formula, space group, theory, remark, net magnetic moment [μB per formula unit]
ZnThAs2, I4/mcm, r²SCAN, -, 0.00
Hg2AsBr, Pmma, r²SCAN+rVV10, -, 0.00
MnFeAl4, P4/mmm, BEEF-vdW, other calculations of this phase find no net moment, 0.97
Be15HgTe8S8, C2, r²SCANh, -, 0.00